Computed values

* tetragonal AlKF4 in I-4m2: LDA volume of the unit cell (12 atoms) 167.5 Å³
* tetragonal Zn2Y2AsSbO2 in P4mm: PBEsol volume of the unit cell 142.4 Å³, number of atoms in the cell 8
* cubic HgCsBr3 in Pm-3m: r2SCAN volume of the unit cell (5 atoms) 176.4 Å³
* monoclinic CuYCaS3 in C2/m: r2SCAN volume of the unit cell (24 atoms) 503.5 Å³